Computed values

Formula & Space group & Functional & Result \\
\hline
BaSrZnAl & R3m & PET-OMat-S (machine-learned potential) & volume of the conventional unit cell (hexagonal axes, 12 atoms) 457.1 Å³ \\
IrGaSi6 & R-3m & r2SCAN & volume of the conventional unit cell (hexagonal axes) 2677 Å³; number of atoms in the cell 144 \\
Co1 Ge2 Pd1 & Pmn2$_{1}$, orthorhombic & PBEsol & volume of the conventional unit cell 114.1 Å³; number of formula units Z 2 \\
As6 Ca1 Co3 Fe1 Na1 Ti2 W2 & Pm, monoclinic & r2SCAN & volume of the conventional unit cell (Z = 1) 275.5 Å³ \\
Sr2HfZrO6 & Amm2 & PBE & volume of the conventional unit cell 288.0 Å³; number of formula units Z 2 \\
HfTiV2O8 & Pm & MACE-MPA-0 (machine-learned potential) & volume of the conventional unit cell (12 atoms) 215.3 Å³ \\
Ni6 Pt1 Sb1 & P$\bar{6}$m2, hexagonal & r2SCAN & volume of the conventional unit cell 97.68 Å³; number of atoms in the cell 8; volume per atom 12.21 Å³ \\
O2 Tb2 Te1 & I4/mmm, tetragonal & r2SCAN & volume of the conventional unit cell 193.4 Å³; number of formula units Z 2; volume per atom 19.34 Å³ \\
C$_{15}$H$_{14}$BrNO & P$\bar{1}$, triclinic & r2SCAN+rVV10 & volume of the conventional unit cell (Z = 2) 612.5 Å³ \\
SnSiO4 & C2 & PET-OMat-S (machine-learned potential) & volume of the conventional unit cell (24 atoms) 450.4 Å³ \\
Sc2AlN3 & C2/m & r2SCAN+D3(BJ)-ATM & volume of the conventional unit cell (24 atoms) 248.1 Å³ \\
Cd1 S2 Se1 Te1 Zn3 & Amm2, orthorhombic & Stillinger-Weber (force field) & volume of the conventional unit cell (16 atoms) 384.2 Å³ \\
B2 Co1 Ni1 & Amm2, orthorhombic & BEEF-vdW & volume of the conventional unit cell 63.84 Å³; number of formula units Z 2; volume per atom 7.980 Å³ \\
Cu1 Ga2 Hf1 & Cmcm, orthorhombic & PBEsol & volume of the conventional unit cell (16 atoms) 246.6 Å³ \\
Mn1 Ni1 & I4$_{1}$/amd, tetragonal & r2SCAN & volume of the conventional unit cell 95.04 Å³; number of atoms in the cell 8; volume per atom 11.88 Å³ \\
Ni9 Rh3 Sb8 Sn1 Te7 & P3m1, trigonal & r2SCAN & volume of the conventional unit cell (Z = 1) 586.6 Å³ \\